When germanium-site aluminum in melilite-type ZnBa2Ge2O7 is calculated with r²SCAN with HSE06 band edges, the emission linewidth at 300 K for electron capture by the 0 charge state is 0.64 eV.

When SiC (Imm2) (+0.75% biaxial strain in the (010) plane) is calculated with hybrid DFT (HSE06), the calculated band gap is 1.19 eV. In experiments on unstrained SiC (4H, P63mc), the band gap is 3.23 eV (approximate).

We ran DFT (r2SCAN) on W2CaB6 (Immm) and found that its imaginary part of the dielectric constant due to interband transitions at 3 eV is 9.8 and its imaginary part of the dielectric constant due to interband transitions at 5 eV is 11.

When TiTbGe (P4/nmm) is calculated with DFT (r2SCAN), the modulus of rigidity is 58.0 GPa, the Young's modulus E is 144 GPa, the Poisson ratio is 0.24, the crystallographic density Dx is 7.31 g/cc, the bulk modulus is 91.4 GPa and the A^U is 0.68.

We ran DFT (r2SCAN) on ordered CaAl0.5Ga0.5NbO5 (C2) and found that its crystallographic density Dx is 4.248 g/cc, its average distance from each atom to its closest neighbor is 1.901 Å, its lattice parameter a is 6.733 Å, its cell parameter along the b axis is 9.007 Å, its c lattice constant is 7.394 Å and its β (conventional cell) is 114.3 degrees.

When Ra2YRuO6 (Fm-3m) is calculated with DFT (r2SCAN), the net magnetic moment μ is 0.00 Bohr magnetons per atom.

We ran r²SCAN with HSE06 band edges on O vacancy in Sr6ScAl(BO3)6 (R-3) (site 18f at 0.01 0.26 0.19, in the growth that favours it most) and found that its ΔEf(q = +2) with the Fermi energy at the VBM is -5.52 eV, its ΔEf(q = +1) with the Fermi energy at the VBM is -1.36 eV, its ΔEf(q = 0) with the Fermi energy at the VBM is 2.10 eV, its ΔEf(q = -1) with the Fermi energy at the VBM is 8.10 eV and its ΔEf(q = -2) with the Fermi energy at the VBM is 14.56 eV.

When nitrogen-site chlorine (site 5 of 8) in NbTiCr2N4 (P1) (1/16 substitution) is calculated with DFT (r2SCAN) (remark: doubtful: it includes the strain energy of another functional's geometry), the energy of substitution is 4.10 eV.

When Fe6BC (Pmc2_1) is calculated with r²SCAN + SOC, the magnetocrystalline anisotropy energy per unit volume is 0.49 MJ/m³, the E_MAE is 0.040 meV per magnetic atom, the magnetocrystalline anisotropy field μ₀H_A is 0.59 T, the hardness parameter κ is 0.37, the BH_max limit is 714 kJ/m³ and the magnetization due to electron spin is 2.11 T.

We ran DFT (r2SCAN) on Zn3Ba (Pmmn) and found that its superconducting pairing gap is 0.44 meV, its superconducting gap spread is 33 %, its London penetration depth λL is 60 nm, its ξ is 150 nm, its electronic heat capacity coefficient renormalised by electron-phonon coupling is 9.9 mJ/(K² mol of formula units) and its sum of the spin-up and spin-down DOS at the Fermi energy is 0.60 per eV per atom.

We ran DFT (r2SCAN) on Zn3CoNb2 (P6_3/mmc) and found that its unscreened Drude plasma energy is 2.96 eV, its lowest plasmon energy is 16.58 eV, its solar energy absorption of an opaque layer is 41 %, its daylight transmission at 10 nm thickness is 21 %, its hyperbolic window width is 0.00 eV and its absorptive part ε2 of the interband dielectric function averaged from 800 to 2500 nm is 44.

When SbAl7P2As6 (Pm) is calculated with PET-OMAD-S (machine-learned potential), the min. optical phonon freq. at Γ (imag. as negative) is 14.62 cm^-1.

We ran hybrid DFT (HSE06) on ordered In0.2Al0.8Sb0.8As0.2 (Cm) and found that its min. optical phonon freq. at Γ (imag. as negative) is 47.28 cm^-1.

We ran DFT (r2SCAN) on LiRb2AsO4 (Cmc2_1) and found that its highest linear electro-optical (Pockels) coefficient is 1.80 pm/V, its maximum n³r is 7.36 pm/V and its highest n³r normalized by the relative permittivity in the field direction is 1.05 pm/V.

We ran PBEsol+DMFT on IrRu4Ag3 (P3m1) (on the lattice of IrCo4Ag3) and found that its calculated band gap is 0.00 eV.

We ran r²SCAN + SOC on TiPdSe2 (C2/m) and found that its magnitude of the valence-band spin splitting is 0.00 meV, its valence-band spin-splitting coefficient α is 0.00 eV Å, its spin splitting of the conduction band is 0.00 meV and its SOC-induced spin-splitting parameter α (conduction band) is 0.00 eV Å.

When ReLi4O5 (P-1) is calculated with r²SCAN shifted to the HSE06 gap, the index of refraction at 589 nm along a principal axis tilted 51° from b is 1.94, the index of refraction at 589 nm along a principal axis tilted 39° from b is 2.21 and the refractive index at 589 nm for light polarized at 17° to a is 2.60.

When AgZrB (R3m) is calculated with DFT (r2SCAN), the reflectance (λ = 450 nm) is 50 %, the reflectance (λ = 550 nm) is 55 %, the reflectance (λ = 633 nm) is 62 % and the reflectance (λ = 650 nm) is 63 %.

When CaPo (Fm-3m) is calculated with r²SCAN+rVV10, the energy above the hull (EAH) is 0.0 meV per atom, the cohesive energy is 3.96 eV atom⁻¹, the crystallographic density Dx is 6.02 g/cc and the formation energy with SOC is -1.519 eV atom⁻¹. When CaPo (Fm-3m) is measured, the density is 6.04 g/cm³ (halite type).

We ran DFT (r2SCAN) on NiYbGe2 (Immm) and found that its minimum Ni–Ge interatomic distance is 2.35 Å, its minimum Yb–Ge interatomic distance is 2.89 Å and its minimum Yb–Ni interatomic distance is 3.11 Å.

We ran DFT (r2SCAN) on Pd4InSb3 (Imm2) and found that its formation energy per atom is -0.48 eV atom⁻¹.

We ran r²SCAN+rVV10 on orthorhombic BaTiO3 (010) deposited on trigonal SrMg2As2 (0001) and found that its interface separation energy is 0.96 J m⁻², its shortest interfacial contact distance is 1.95 Å and its interfacial dipole energy is -0.27 eV.

When Ag2BaGeSe4 (I222) is calculated with r²SCAN + SOC (remark: The undoped crystal's own electrons and holes change the coefficient by 10 μV/K or more up to 10¹⁸ per cm³ at 600 K and up to 10¹⁹ at 900 K, and the second set's often at heavier doping and lower temperature too. Those values hang on the gap, and on giving electrons and holes the same relaxation time. r2SCAN usually makes a gap too narrow. HSE06 gives these bands a gap of 0.93 eV), the undoped conductivity σ along lattice vector c divided by scattering time τ at 300 K is 0.00024 ×10¹⁸ per Ω m s, the undoped conductivity σ along lattice vector c divided by scattering time τ at 600 K is 0.039 ×10¹⁸ per Ω m s and the undoped conductivity σ along lattice vector c divided by scattering time τ at 900 K is 0.27 ×10¹⁸ per Ω m s.

When MoNaFr2F6 (Fm-3m) is calculated with r²SCAN+U, the formation energy per atom is -2.98 eV atom⁻¹.

We ran r²SCAN+rVV10 on BSF (P2_1/m) (evaluated at temperature T = 300 K) and found that its v_median of heat carriers along the axis of smallest κ is 1.7 km s⁻¹ and its median lifetime of phonons carrying heat along the worst-conducting direction is 3.8 ps.

When Pd3ScBa2As4 (P-4m2) is calculated with DFT (r2SCAN), the DOS(EF) is 0.33 per eV per atom.

When Sn4In6Sr (P-6m2) is calculated with DFT (r2SCAN), the imaginary part of the dielectric constant due to interband transitions at 0.5 eV is 129, the imaginary part of the dielectric constant due to interband transitions at 0.75 eV is 104, the imaginary part of the dielectric constant due to interband transitions at 1 eV is 61, the imaginary part of the dielectric constant due to interband transitions at 1.25 eV is 53, the imaginary part of the dielectric constant due to interband transitions at 1.5 eV is 42 and the imaginary part of the dielectric constant due to interband transitions at 2 eV is 25.

When CuAu-ordered In0.5Ga0.5P is calculated with DFT (r2SCAN), the hole Fröhlich polaron binding energy is 10 meV and the Fröhlich polaron binding energy Ep (electron) is 6 meV.

We ran r²SCAN+rVV10 on PdC6N4H8Cl2 (P-1) and found that its electron effective mass m* is 8.40 m₀.

We ran DFT (r2SCAN) on PaCeO4 (R-3m) and found that its 5d orbital population per Ce atom (occupied states) is 1.1, its band center ε_5d − E_VBM of occupied Ce states is -5.74 eV, its 4f orbital population per Ce atom (occupied states) is 1.2, its band center ε_4f − E_VBM of occupied Ce states is -0.76 eV, its 6d orbital population per Pa atom (occupied states) is 1.5 and its band center ε_6d − E_VBM of occupied Pa states is -6.43 eV.

We ran hybrid DFT (HSE06) on the (100) surface plane of ScYO2S (P4mm) (terminated by half a layer of ScOS, with YO beneath, from the bulk band edges) and found that its surface EA is 1.76 eV.

When Ir3VTi4 (I4/mmm) is calculated with DFT (r2SCAN), the modulus of rigidity is 83.6 GPa, the Young's modulus E is 223 GPa, the Poisson ratio is 0.33, the crystallographic density Dx is 11.6 g/cc and the bulk modulus is 220 GPa.